[DFT (r2SCAN)] Sc₃IrC₄ [Immm, orthorhombic], neutral V_C, C-rich: energy of formation = 1.6 eV
[DFT (r2SCAN)] Cd₂Zn₃S₃Se₂ [Cm, monoclinic], neutral V_S (next to 4 Zn), 30-atom cell, from the pure elements: energy of formation = 3.8 eV
[DFT (r2SCAN)] Ca₂Cu₉Zn₃ [C222, orthorhombic], neutral V_Cu, site 8l at 0.25 0.06 0.75, Cu-rich: energy of formation = 0.5 eV
[hybrid DFT (HSE06)] Zn₇SSe₆ [Imm2, orthorhombic], neutral V_Se (site 3 of 3), 28-atom cell, from the pure elements: energy of formation = 3.9 eV
[DFT (r2SCAN)] In₃Al₃P₅Sb [Cm, monoclinic], neutral V_Al (next to 3 P and 1 Sb), 36-atom cell, from the pure elements: energy of formation = 3.6 eV
[DFT (r2SCAN)] MnAl₅ [P2₁/m, monoclinic], neutral Alᵢ, 36-atom cell, Al-rich (remark: doubtful: the cells may be in different spin or electronic states, so their differences needn't come from the stated change): energy of formation = 1.3 eV
[DFT (r2SCAN)] Ga₇As₅Sb₂ [Imm2, orthorhombic], neutral V_As (site 1 of 3), 28-atom cell, from the pure elements: energy of formation = 3.3 eV
[hybrid DFT (HSE06)] Sr2Pd5P2 [P4/mmm], neutral P vacancy, 36-atom cell, from the pure elements (remark: doubtful: it includes the strain energy of another functional's geometry): energy of formation = 1.5 eV
[PET-OMAD-S (machine-learned potential)] TiAuZnGa [Pmmm], neutral Au vacancy, 32-atom cell, from the pure elements: energy of formation = 1.6 eV
[rVV10] ordered GaSe₀.₇₅S₀.₂₅ [P6̄m2, hexagonal], neutral V_Se (site 3 of 3), 48-atom cell, from the pure elements: energy of formation = 2.5 eV
[hybrid DFT (HSE06)] Ti₂Ir₉Ni [P4/mmm, tetragonal], neutral Nᵢ, 48-atom cell, from the pure elements (remark: doubtful: it includes the strain energy of another functional's geometry): energy of formation = 1.2 eV
[r2SCAN+D3(BJ)] Cs4Cu2SbBi [Amm2], neutral Sb-on-Bi antisite, 32-atom cell, from the pure elements: energy of formation = -0.4 eV
[OFR2] Ir2Zn2Ga [P4/mbm], neutral Ir-on-Ga antisite, 30-atom cell, from the pure elements (remark: doubtful: it includes the strain energy of another functional's geometry): energy of formation = 2.2 eV
[r2SCAN+rVV10] Ba₃SnSi₃Se [Cc, monoclinic], neutral V_Se, Se-rich: energy of formation = 4.5 eV
[PET-MAD-S 1.6 (machine-learned potential)] TiW2NbO8 [Pmmm], neutral W vacancy (site 1 of 2), 36-atom cell, from the pure elements: energy of formation = 0.1 eV
[SevenNet-l3i5 (machine-learned potential)] HfIr₃B₄ [P6₃/m, hexagonal], neutral B_Ir, 32-atom cell, from the pure elements: energy of formation = 1.6 eV
[hybrid DFT (HSE06)] ScNi₂Zn [P4/mmm, tetragonal], neutral Zn_Ni, 32-atom cell, from the pure elements (remark: doubtful: it includes the strain energy of another functional's geometry): energy of formation = 0.8 eV
[DFT (r2SCAN)] IGZO (ZnInGaO₄) [Cmcm, orthorhombic], neutral V_O, site 8f at 0 0.24 0.51, O-rich: energy of formation = 4.2 eV
[GAM] VRu₄Ge₃ [I4/mmm, tetragonal], neutral Vac_Ru, 32-atom cell, from the pure elements (remark: doubtful: it includes the strain energy of another functional's geometry): energy of formation = 2.8 eV
[DFT (r2SCAN)] gadolinium molybdate (Gd₂Mo₃O₁₂) [P4̄2₁m, tetragonal], neutral V_O, site 8f at 0.0 0.23 0.7, O-rich: energy of formation = 5.1 eV
[MS0] Ba₈AgAs₅ [I4̄, tetragonal], neutral Ag_As (site 2 of 2), 28-atom cell, from the pure elements (remark: doubtful: it includes the strain energy of another functional's geometry): energy of formation = 2.9 eV
[DFT (r2SCAN)] Tl₂AgAuHfTe₄ [Pccm, orthorhombic], neutral V_Ag, Ag-rich: energy of formation = 0.8 eV
[PET-OMat-S (machine-learned potential)] HfTi₂Ni₂Si₃ [Pm, monoclinic], neutral Ni_Ti (9-fold site), 32-atom cell, from the pure elements: energy of formation = 1.0 eV
[DFT (r2SCAN)] La₂Pd₅Ge₂ [P4/mmm, tetragonal], neutral V_Pd (12-fold site), 36-atom cell, from the pure elements: energy of formation = 1.1 eV
[DFT (r2SCAN)] WMo14Al [P4/mmm], neutral Mo vacancy (site 3 of 5), 32-atom cell, from the pure elements: energy of formation = 3.7 eV
[optB88-vdW] Ta₂Mo₂S₃Se₅ [P3m1, trigonal], neutral S_Se (site 1 of 5), 48-atom cell, from the pure elements (remark: doubtful: it includes the strain energy of another functional's geometry): energy of formation = -0.7 eV
[DFT (PBEsol)] Cd₄Zn₄Se₇Te [Pmm2, orthorhombic], neutral V_Zn (site 1 of 4), 32-atom cell, from the pure elements: energy of formation = 3.0 eV
[DFT (r2SCAN)] Ti5Ge3 [Fmmm], neutral Ge vacancy (10-fold site), 32-atom cell, Ti-rich: energy of formation = 2.9 eV
[hybrid DFT (HSE06)] V₂AlN [P6₃/mmc, hexagonal], neutral Al_V, 32-atom cell, from the pure elements (remark: doubtful: it includes the strain energy of another functional's geometry): energy of formation = 1.3 eV
[DFT (r2SCAN)] Li7TaO6 [R3], neutral Li vacancy, site 9b at 0.02 0.73 0.56, Li-rich: energy of formation = 4.2 eV
[DFT (r2SCAN)] Cs₄NiAs₂ [R3̄m, rhombohedral], neutral V_Cs (4-fold site), 28-atom cell, from the pure elements: energy of formation = 1.7 eV
[DFT (r2SCAN)] CsKZn₂As₂ [P3̄m1, trigonal], neutral Cuᵢ, 24-atom cell, from the pure elements (remark: doubtful): energy of formation = 2.0 eV